DFT results

We ran r2SCAN meta-GGA on CaAg5Ga7 (space group Imm2, no. 44) and found that its unit cell volume is 472.9 Å³, its number of formula units Z is 2 and its volume per atom is 18.19 Å³.
We ran DFT (PBEsol) on Ga2S3 (space group R-3c, no. 167) and found that its unit cell volume (hexagonal axes) is 544.6 Å³ and its number of atoms in the cell is 30.
When K2C2 (space group I41/acd, no. 142) is calculated with r2SCAN meta-GGA, the volume of the unit cell is 840.3 Å³, the number of formula units Z is 8 and the volume per atom is 26.26 Å³.
When spinel Y2CdS4 is calculated with r²SCAN+rVV10, the unit cell volume is 1407 Å³ and the number of formula units Z is 8.
When La2Ag3Ga5 (space group Ibam) is calculated with r2SCAN meta-GGA, the volume of the conventional unit cell is 832.4 Å³, the number of atoms in the cell is 40 and the volume per atom is 20.81 Å³.
We ran HSE06 hybrid DFT on polar orthorhombic HfO2 (space group Pca21, no. 29) and found that its unit cell volume (12 atoms) is 133.6 Å³.
We ran r²SCAN+U+rVV10 on WMoCl6 (space group P2/c) and found that its unit-cell volume (16 atoms) is 387.5 Å³.
When V5Ge (space group Cmmm, no. 65) is calculated with DFT (PBEsol), the volume of the unit cell (Z = 2) is 156.5 Å³ and the volume per atom is 13.04 Å³.
When MoZrN2 (space group P4/mmm) is calculated with AM05, the conventional cell volume (Z = 1) is 43.08 Å³.
We ran r2SCAN meta-GGA on SrRuO3 (space group Imma, no. 74) and found that its conventional cell volume is 242.7 Å³, its number of atoms in the cell is 20 and its volume per atom is 12.14 Å³.
We ran r2SCAN meta-GGA on OsSbSe (space group P21/c, no. 14) and found that its volume of the conventional unit cell is 241.9 Å³, its number of formula units Z is 4 and its volume per atom is 20.16 Å³.
We ran r2SCAN meta-GGA on InAl2F9 (space group P321) and found that its cell volume V (12 atoms) is 146.6 Å³.
We ran DFT (PBEsol) on PtNi3Ge4 (space group P4/mmm, no. 123) and found that its volume of the unit cell (Z = 1) is 106.5 Å³ and its volume per atom is 13.31 Å³.
When Li4HgNiO4 (space group R-3m, no. 166) is calculated with r2SCAN meta-GGA, the unit-cell volume (hexagonal axes, 30 atoms) is 352.8 Å³.
We ran PET-OMat-S (machine-learned potential) on Sc3Ga2N5 (space group R-3m, no. 166) and found that its volume of the unit cell (hexagonal axes) is 325.3 Å³, its number of formula units Z is 3 and its volume per atom is 10.84 Å³.
We ran DFT (PBEsol) on C49 TiSi2 (space group Cmcm) and found that its unit cell volume (12 atoms) is 166.8 Å³.
We ran r2SCAN meta-GGA on LiScPd2 (space group Fm-3m, no. 225) and found that its conventional cell volume is 251.4 Å³ and its number of atoms in the cell is 16.
We ran optB86b-vdW on (NO2)8BiSb7F48 (space group Immm, no. 71) and found that its unit-cell volume (Z = 2) is 2213 Å³.
When FeCo4AgGa2 (space group P4/mmm, no. 123) is calculated with DFT (PBEsol), the unit cell volume is 94.63 Å³, the number of formula units Z is 1 and the volume per atom is 11.83 Å³.
When Ru2Ir2Cu3Al7 (space group P4mm, no. 99) is calculated with PET-OMAD-S (machine-learned potential), the volume of the conventional unit cell (14 atoms) is 182.9 Å³.
We ran r2SCAN meta-GGA on KLaP2S6 (space group P21/c, no. 14) and found that its volume of the unit cell is 992.4 Å³, its number of formula units Z is 4 and its volume per atom is 24.81 Å³.
When BaSrLa2Au8 (space group Immm, no. 71) is calculated with PET-OMat-S (machine-learned potential), the unit cell volume (24 atoms) is 636.7 Å³ and the volume per atom is 26.53 Å³.
When MnBi2O6 (space group P-31m, no. 162) is calculated with r2SCAN meta-GGA (remark: doubtful: the cell's symmetry or starting geometry may have kept it from a lower structure), the unit cell volume (9 atoms) is 112.8 Å³.
We ran DFT (PBEsol) on ScZrIr2 (space group Fm-3m) and found that its unit cell volume (Z = 4) is 271.0 Å³.
We ran HSE06 hybrid DFT on Mo2SiO5 (space group R32, no. 155) and found that its unit-cell volume (hexagonal axes) is 585.1 Å³ and its number of atoms in the cell is 48.
When rocksalt KCl is calculated with CHGNet 0.3.0 (machine-learned potential), the volume of the conventional unit cell is 259.6 Å³ and the number of formula units Z is 4.
When delafossite CuAlO2 (space group R-3m) is calculated with B3LYP, the unit-cell volume (hexagonal axes, Z = 3) is 122.5 Å³.
When LaPd2 (space group P6/mmm) is calculated with PW91, the unit cell volume is 68.72 Å³ and the number of atoms in the cell is 3.
When Ta3NbC2N2 (space group Pmm2, no. 25) is calculated with DFT (PBEsol), the volume of the unit cell is 87.62 Å³ and the number of formula units Z is 1.
When MgCu2Zn (space group P4/mmm) is calculated with r2SCAN meta-GGA, the volume of the conventional unit cell is 55.04 Å³ and the number of formula units Z is 1.
We ran PET-OMat-S (machine-learned potential) on TiSi2C3 (space group P3m1, no. 156) and found that its volume of the unit cell (Z = 1) is 68.62 Å³ and its volume per atom is 11.44 Å³.
When Hf2ZrSnS8 (space group P2/m, no. 10) is calculated with rev-vdW-DF2, the unit cell volume (12 atoms) is 270.5 Å³ and the volume per atom is 22.54 Å³.